Simulation summary

SevenNet-l3i5 (machine-learned potential) predicts that monoclinic CaSn2O5 (space group C2/c) has a conventional cell volume (Z = 4) of 467.6 Å³ and a volume per atom of 14.61 Å³.